Ca2Fe3O8 in P1 / r2SCAN+U / mass density: 4.05 g/cm3
LaRhP in I41md / r²SCAN / mass density: 7.35 g/cm3 / formation energy ΔEcp relative to the most competing phases: -21 meV/atom / E_coh: 5.65 eV/atom / density of states at the Fermi level: 0.53 per eV per atom
PtSc2MoO6 in Cmmm / r²SCAN / mass density: 6.79 g/cm3 / formation energy ΔEcp relative to the most competing phases: 334 meV/atom / E_coh: 6.10 eV/atom
VSbO4 in I41md / r²SCAN / mass density: 5.96 g/cm3 / E_coh: 5.17 eV/atom; vs experiment: VSbO4 (P42/mnm): density = 5980 kg/m³
Na2Pd3Se4 in Fmmm / r²SCAN / mass density: 4.94 g/cm3 / formation energy ΔEcp relative to the most competing phases: 96 meV/atom / E_coh: 3.34 eV/atom
zinc-blende copper(I) bromide / r²SCAN / mass density: 5.28 g/cm3 / formation energy ΔEcp relative to the most competing phases: 48 meV/atom / E_coh: 2.94 eV/atom; vs experiment: density = 5.05 g/cm³, cohesive energy = 133 kcal/mol, or 2.88 eV per atom (four-coordinate structure)
Rb2Se3 in Cmc21 / GGA-PBE / mass density: 3.79 g/cm3 / formation energy ΔEcp relative to the most competing phases: -24 meV/atom / E_coh: 2.69 eV/atom
CoW2 in Fm-3m / GGA-PBEsol / mass density: 15.28 g/cm3 / mean nearest-neighbour distance: 2.469 angstrom / unit-cell parameter a: 5.702 angstrom / average of the 4 shortest interatomic distances from the W site: 2.469 angstrom
potassium hexabromopalladate(IV) in I4/m / r2SCAN+rVV10 / mass density: 4.21 g/cm3 / E_coh: 2.80 eV/atom
Co2As2O5 in C2 / r2SCAN+U / mass density: 4.05 g/cm3
NiAl2 in I4/mcm / GGA-PBE / mass density: 4.45 g/cm3 / formation energy ΔEcp relative to the most competing phases: 56 meV/atom / E_coh: 4.34 eV/atom / density of states at the Fermi level: 0.43 per eV per atom
ThSe2 in P-62m / rev-vdW-DF2 / mass density: 8.55 g/cm3 / formation energy ΔEcp relative to the most competing phases: -64 meV/atom; vs experiment: ThSe2 (orthorhombic, Pnma): density = 8.5 g/cm³ (298 K)
Ta2Be in I4/mcm / GGA-PBEsol / mass density: 14.19 g/cm3 / mean nearest-neighbour distance: 2.509 angstrom / unit-cell parameter a: 5.991 angstrom / c: 4.837 angstrom / average of the 10 shortest interatomic distances from the Be site: 2.527 angstrom; vs experiment: a = 5.99, c = 4.85 Å (CuAl2 type)
germanium disulfide in Pnma / r²SCAN / mass density: 3.14 g/cm3 / formation energy ΔEcp relative to the most competing phases: 37 meV/atom / E_coh: 3.63 eV/atom; vs experiment: GeS2 (orthorhombic, Fdd2): density = 3.01 g/cm³ (298 K); GeS2 (phase not stated): cohesive energy = 3.63 eV per atom (heats of formation)
Fe7MoO12 in C2/m / r2SCAN+U / mass density: 5.10 g/cm3 / formation energy ΔEcp relative to the most competing phases: 60 meV/atom
lead orthovanadate in C2 / GGA-PBE / mass density: 6.65 g/cm3 / formation energy ΔEcp relative to the most competing phases: -22 meV/atom / E_coh: 5.34 eV/atom
NbS2Cl2 in C2/m / r2SCAN+D4 / mass density: 3.44 g/cm3 / formation energy ΔEcp relative to the most competing phases: -49 meV/atom; vs experiment: density = 3.45 g/cm³ (monoclinic, X-ray density)
LiBeSb in F-43m / r²SCAN / mass density: 4.50 g/cm3 / formation energy ΔEcp relative to the most competing phases: -9 meV/atom / E_coh: 2.98 eV/atom
TiNiGe in R3m / r²SCAN / mass density: 6.91 g/cm3 / formation energy ΔEcp relative to the most competing phases: 45 meV/atom / E_coh: 5.11 eV/atom / density of states at the Fermi level: 0.09 per eV per atom; vs experiment: TiNiGe (NiTiSi type, Pnma): density = 7.11 g/cm³ (293 K, X-ray density, X-ray diffraction)
RbCuS in Cmcm / r2SCAN+rVV10 / mass density: 3.14 g/cm3 / formation energy ΔEcp relative to the most competing phases: 44 meV/atom / E_coh: 3.49 eV/atom
LiSr2PdH5 in Pmmm / r²SCAN / mass density: 4.33 g/cm3 / formation energy ΔEcp relative to the most competing phases: 37 meV/atom / E_coh: 2.90 eV/atom / density of states at the Fermi level: 0.21 per eV per atom
Cs2PbSn in C2/c / r²SCAN / mass density: 4.89 g/cm3 / formation energy ΔEcp relative to the most competing phases: 11 meV/atom / E_coh: 2.26 eV/atom
Au2SnSb3 in R-3 / r2SCAN+rVV10 / mass density: 9.76 g/cm3 / formation energy ΔEcp relative to the most competing phases: 26 meV/atom / E_coh: 3.31 eV/atom / density of states at the Fermi level: 0.44 per eV per atom
W4CoSi in I422 / r²SCAN / mass density: 16.03 g/cm3 / E_coh: 6.94 eV/atom / density of states at the Fermi level: 0.81 per eV per atom
LaFeGe3 in I4mm / DFT-LDA / mass density: 7.69 g/cm3 / density of states at the Fermi level: 0.48 per eV per atom
BaHfN2 in P4/nmm / r2SCAN+rVV10 / mass density: 8.05 g/cm3 / formation energy ΔEcp relative to the most competing phases: -128 meV/atom / E_coh: 6.27 eV/atom
Cs4IrO4 in C2/m / r²SCAN / mass density: 5.85 g/cm3 / formation energy ΔEcp relative to the most competing phases: -72 meV/atom / E_coh: 3.70 eV/atom
CuNiF6 in P-1 / r²SCAN / mass density: 4.53 g/cm3 / E_coh: 3.52 eV/atom / density of states at the Fermi level: 0.26 per eV per atom
K2NaSn3Bi3 in P63mc, non-spin-polarized / r²SCAN / mass density: 5.42 g/cm3 / E_coh: 2.47 eV/atom
LiTi2NbIn2 in P4/mmm / r²SCAN / mass density: 6.37 g/cm3 / E_coh: 3.93 eV/atom / density of states at the Fermi level: 0.742 per eV per atom
Li2Cd2AsI3 in P-4m2 / r2SCAN+rVV10 / mass density: 4.42 g/cm3 / formation energy ΔEcp relative to the most competing phases: 20 meV/atom / E_coh: 2.51 eV/atom
Th4Pt2Cd3 in Cmmm / GGA-PBEsol / mass density: 11.87 g/cm3 / density of states at the Fermi level: 1.04 per eV per atom